MoNiRuW (Pmmm); optPBE-vdW; conventional cell volume (4 atoms) 56.78 Å³
CrMg3Rh4 (P4/mmm); r2SCAN meta-GGA; conventional cell volume 114.8 Å³; number of formula units Z 1; volume per atom 14.35 Å³
ordered Sn0.4375Si0.5625 (R3m); DFT (PBEsol); conventional cell volume (hexagonal axes) 1236 Å³; number of atoms in the cell 48
Nb5Sn2V (P-4m2); DFT (PBE); conventional cell volume 146.1 Å³; number of formula units Z 1
beta-Er2O7Si2; CHGNet 0.3.0 (machine-learned potential); conventional cell volume 287.8 Å³; number of atoms in the cell 22
ordered Hf0.5Zr0.5O2 (Pmn2_1); DFT (PBEsol); conventional cell volume (12 atoms) 118.4 Å³
P4Ti7 (C2/m); r2SCAN meta-GGA; conventional cell volume 652.5 Å³; number of atoms in the cell 44
Cl4KNaTl2 (P2/m); MACE-MPA-0 (machine-learned potential); conventional cell volume 253.7 Å³; number of formula units Z 1
CCrSiTi (R3m); r2SCAN meta-GGA; conventional cell volume (hexagonal axes) 142.2 Å³; number of formula units Z 3
PtS3Se3Sn2 (P3m1); rVV10; conventional cell volume 212.0 Å³; number of formula units Z 1
AlHfN3Ta (P3m1); PET-OMat-S (machine-learned potential); conventional cell volume (6 atoms) 62.35 Å³
Se2Y3 (R-3c); PET-OMAD-S (machine-learned potential); conventional cell volume (hexagonal axes) 790.4 Å³; number of atoms in the cell 30
BiCFO3 (Fdd2); HSE06 hybrid DFT; conventional cell volume 2111 Å³; number of formula units Z 16
Al6RhRu5 (Cmmm); r2SCAN meta-GGA; conventional cell volume 317.8 Å³; number of formula units Z 2
InGe3O6H3 (R3m); MACE-MPA-0 (machine-learned potential) (remark: doubtful: it relaxed to a cell whose proportions differ from the given one's by over 8%); conventional cell volume (hexagonal axes) 617.0 Å³; number of formula units Z 3; volume per atom 15.82 Å³
GaIn2 (P-3m1); WC; conventional cell volume 71.62 Å³; number of formula units Z 1
BaMg2O8P2 (P-3); WC; conventional cell volume (13 atoms) 197.9 Å³; volume per atom 15.23 Å³
Hf2MoN6Ti3 (Cm); r2SCAN meta-GGA; conventional cell volume 248.6 Å³; number of atoms in the cell 24
BaAl2Si2O8 (C2/c); r2SCAN meta-GGA; conventional cell volume (Z = 8) 1480 Å³
Sr2ZnGa7 (P-4m2); r2SCAN meta-GGA; conventional cell volume (10 atoms) 206.4 Å³
Sn2CdTeS2 (Cmcm); DFT (PBEsol); conventional cell volume 609.7 Å³; number of formula units Z 4
B11 AgZr; RPBE; conventional cell volume (4 atoms) 83.50 Å³
half-Heusler PtSnZr; MS2; conventional cell volume 254.8 Å³; number of formula units Z 4; volume per atom 21.24 Å³
CsCl-type RuSi (Pm-3m); DFT (PBEsol); conventional cell volume 24.67 Å³; number of formula units Z 1
As3CuMn2Sr2 (P6_3/mmc); r2SCAN meta-GGA; conventional cell volume 365.8 Å³; number of formula units Z 2; volume per atom 22.86 Å³
ClSTi (Pmmn); HSE06+D3; conventional cell volume (Z = 2) 120.0 Å³
Bi3Br2NaO4 (Amm2); r2SCAN meta-GGA; conventional cell volume 393.2 Å³; number of formula units Z 2
Cd2STe (P4/mmm); TPSS; conventional cell volume 98.49 Å³; number of formula units Z 1; volume per atom 24.62 Å³
Mn8MoTa3 (P3m1); r2SCAN meta-GGA; conventional cell volume 169.7 Å³; number of formula units Z 1; volume per atom 14.14 Å³
NaBaTiBiO6 (F-43m); r2SCAN meta-GGA; conventional cell volume 532.7 Å³; number of formula units Z 4
Ta2GaC MAX phase (P63/mmc); DFT (PBE); conventional cell volume 115.4 Å³; number of formula units Z 2
LiSnZn (F-43m); rev-vdW-DF2; conventional cell volume (12 atoms) 233.9 Å³